First-principles data

## SrFeGe2 in No. 11
DFT-r2SCAN results
mean Bader charge (Sr): 1.37 e
mean Bader charge (Fe): 0.11 e
mean Bader charge (Ge): -0.74 e

## Rb3Sc3US8 in No. 166
r2SCAN+rVV10 results
volume: 26.1 Å³ per atom

## Fe5Sn in P-3m1, neutral Sn-on-Fe antisite (next to 8 Fe and 3 Sn), 36-atom cell, Sn-rich
DFT-HSE06 results
remark: doubtful: it includes the strain energy of another functional's geometry
formation energy: 2.46 eV

## Zn2GeSiN4 in No. 82
EV93 results
calculated smallest direct gap: 2.813 eV

## YMn6Ge6 in P6/mmm, (0001) surface, ending in half a plane of Ge over Ge
DFT-r2SCAN results
outer atoms move out from slab middle (Ge): 0.06 Å

## PtS in P42/m
r2SCAN + SOC results
remark: The undoped crystal's own electrons and holes change the coefficient by 10 μV/K or more up to 10¹⁹ per cm³ at 600 K and up to 10²⁰ at 900 K, and the second set's often at heavier doping and lower temperature too. Those values, of which some even have their sign reversed, hang on the gap, and on giving electrons and holes the same relaxation time. r2SCAN usually makes a gap too narrow. HSE06 gives these bands a gap of 1.19 eV
undoped Seebeck coefficient with scattering by density of states (300 K): -560 μV/K
undoped Seebeck coefficient with scattering by density of states (600 K): -363 μV/K
undoped Seebeck coefficient with scattering by density of states (900 K): -249 μV/K

## AgHgGaBr4 in No. 82
r2SCAN+rVV10 results
electron effective mass: 1.70 electron masses

## TiAu4 in No. 87, 600 K
DFT-r2SCAN results
cubic forces at classical thermal displacements percent of harmonic: 28
four phonon percent of heat carrying phonons scattering: 20
tunnelling percent of conductivity: 13